Calculated properties

When Cu5Fe3 (P2/m) is calculated with r2SCAN, the total magnetic moment per formula unit is 0.00 μB.